When In₃O₂ (space group R3̄m) is calculated with r2SCAN+D3(BJ), the conventional cell volume (hexagonal axes) is 271.4 Å³ and the number of atoms in the cell is 15.
When Al₈La₃Pt₃ (space group C2/m) is calculated with DFT (r2SCAN), the cell volume (Z = 2) is 553.6 Å³.